First-principles data

According to PBE+D3(BJ), tetragonal K$_{2}$AlF$_{5}$ (space group P4/mmm, #123) has a unit-cell volume of 132.7 Å³ and a number of atoms in the cell of 8.
According to PET-MAD-S 1.6 (machine-learned potential), orthorhombic CdZn$_{2}$O$_{3}$ (space group Imm2, #44) has a unit-cell volume of 157.0 Å³ and a number of atoms in the cell of 12.
According to LDA, Bi7SbTe12 (space group R3m) has a unit-cell volume (hexagonal axes) of 1954 Å³ and a number of atoms in the cell of 60.
At the GGA-PBEsol level, Zr3ZnN (space group Pm-3m) shows a unit-cell volume (5 atoms) of 85.09 Å³.
According to HSE, monoclinic Hf$_{2}$ZrZn$_{3}$Al$_{6}$ (space group C2/m, #12) has a unit-cell volume (24 atoms) of 400.1 Å³.
At the PET-OMat-S (machine-learned potential) level, cubic YAgSn (space group F-43m, #216) shows a unit-cell volume (Z = 4) of 307.2 Å³.
At the rVV10 level, orthorhombic BrF$_{5}$ (space group Cmc2$_{1}$, #36) (remark: doubtful: it relaxed to a cell whose proportions differ from the given one's by over 8%) shows a unit-cell volume (24 atoms) of 358.6 Å³.
At the r2SCAN+rVV10 level, CsCaInCl6 (space group P312) shows a unit-cell volume of 308.4 Å³, a number of formula units Z of 1 and a volume per atom of 34.27 Å³.
According to HSE06+D3, cubic MoF$_{6}$ (space group Im-3m, #229) has a unit-cell volume (Z = 2) of 257.5 Å³.
According to GGA-PBE, tetragonal NaFeAs (space group P4/nmm, #129) has a unit-cell volume of 109.2 Å³ and a number of atoms in the cell of 6.
At the r2SCAN+rVV10 level, CsAg3Se2 (space group C2/m) shows a unit-cell volume of 613.9 Å³ and a number of atoms in the cell of 24.
According to r2SCAN+rVV10, trigonal TaNb$_{2}$Se$_{2}$S$_{4}$ (space group P3m1, #156) has a unit-cell volume of 190.8 Å³, a number of formula units Z of 1 and a volume per atom of 21.20 Å³.
According to r²SCAN, monoclinic Si$_{3}$B$_{4}$ (space group C2/m, #12) has a unit-cell volume of 1062 Å³ and a number of atoms in the cell of 84.
At the r²SCAN level, orthorhombic GaAlAsSb (space group Pmm2, #25) shows a unit-cell volume (4 atoms) of 103.7 Å³.
According to r²SCAN, tetragonal CaCo$_{2}$SiAs (space group P4/mmm, #123) has a unit-cell volume (10 atoms) of 155.7 Å³.
According to SG4, tetragonal In$_{2}$GeTe (space group I-42d, #122) has a unit-cell volume of 514.0 Å³ and a number of formula units Z of 4.
At the r²SCAN level, half-Heusler ZrNiGe (space group F-43m) shows a unit-cell volume (12 atoms) of 200.9 Å³ and a volume per atom of 16.74 Å³.
At the PBE+U level, orthorhombic InNiF$_{4}$ (space group Pbcn, #60) shows a unit-cell volume of 345.4 Å³ and a number of atoms in the cell of 24.
At the r²SCAN level, monoclinic Ca$_{2}$Rh$_{2}$SiGeN$_{2}$ (space group P2$_{1}$/m, #11) shows a unit-cell volume of 257.1 Å³ and a number of formula units Z of 2.
According to GGA-PBEsol, ZnWO4 (space group I41/a) has a unit-cell volume (Z = 4) of 262.2 Å³.
According to GGA-PBEsol, LiY2AlB8 (space group Amm2) has a unit-cell volume (Z = 2) of 237.6 Å³.
According to r2SCAN+U, orthorhombic CaFeO$_{3}$ has a unit-cell volume (Z = 4) of 214.2 Å³ and a volume per atom of 10.71 Å³.
At the vdW-DF level, Mg2PH (space group R-3m) shows a unit-cell volume (hexagonal axes) of 257.2 Å³ and a number of atoms in the cell of 12.
At the PW91 level, SrGaSnH (space group P3m1) shows a unit-cell volume (4 atoms) of 90.92 Å³.
At the GGA-PBE level, orthorhombic ScInN$_{2}$ (space group Cmmm, #65) shows a unit-cell volume of 294.4 Å³ and a number of formula units Z of 6.
According to r²SCAN, monoclinic Zn$_{3}$Ga$_{2}$Te$_{6}$ (space group C2, #5) has a unit-cell volume (Z = 2) of 659.1 Å³.
At the PET-OMAD-S (machine-learned potential) level, rhombohedral In$_{2}$B$_{5}$P$_{3}$As$_{4}$ (space group R3m, #160) shows a unit-cell volume (hexagonal axes) of 673.3 Å³, a number of atoms in the cell of 42 and a volume per atom of 16.03 Å³.
At the r²SCAN level, InGaAl₃Sb₅ (space group R3m, #160) shows a unit-cell volume (hexagonal axes) of 913.2 Å³, a number of formula units Z of 3 and a volume per atom of 30.44 Å³.
According to rev-vdW-DF2, 1T-TaS2 (space group P-3m1) has a unit-cell volume of 57.26 Å³ and a number of formula units Z of 1.
At the r²SCAN level, K₂UMoO₆(IO₃)₂ (space group P2₁/c) shows a unit-cell volume of 1256 Å³, a number of formula units Z of 4 and a volume per atom of 17.44 Å³.
At the HSE level, cubic KBaTaReO$_{6}$ (space group F-43m, #216) shows a unit-cell volume (40 atoms) of 516.4 Å³ and a volume per atom of 12.91 Å³.
At the PET-OMAD-S (machine-learned potential) level, trigonal RuPt$_{2}$ (space group P-3m1, #164) shows a unit-cell volume (Z = 1) of 43.27 Å³.